Zr4AuIn3 (space group P4/mmm), Ta incorporated on the Zr sublattice (next to 8 In and 4 Zr), 1 out of 16 by DFT (r2SCAN) (remark: doubtful) => substitution energy E_sub 1.39 eV
Ti2Ge (space group I4/mmm), Sn incorporated on the Ge sublattice, 1 out of 10 by OFR2 (remark: doubtful: it includes the strain energy of another functional's geometry) => substitution energy E_sub 1.06 eV